DFT (LDA) run on CrIr (space group P4/mmm) finished: unit cell volume (Z = 1) = 25.08 Å³, volume per atom = 12.54 Å³
DFT-PBEsol run on rhombohedral barium titanium oxide (space group R3m) finished: unit cell volume (hexagonal axes) = 191.9 Å³, number of formula units Z = 3
DFT-r2SCAN run on Si3Ge4 (space group C2/m) finished: unit cell volume (Z = 4) = 602.1 Å³
optPBE-vdW run on ReMoS3Te (space group P3m1) finished: unit cell volume = 121.1 Å³, number of formula units Z = 1